{"compound": "TiB2 on F-terminated diamond(001)", "method": "r2SCAN with HSE06 band edges", "remark": "this method failed its lab check", "electron injection barrier [eV]": 0.39, "hole injection barrier [eV]": 4.91}
{"compound": "P4/nmm TaMoN(001) on P63/mmc MoS2(0001)", "method": "r2SCAN+rVV10 with HSE06 band edges", "remark": "this method failed a lab check: a barrier's change between two metals on one substrate", "electron injection barrier [eV]": 0.353, "hole injection barrier [eV]": 1.09}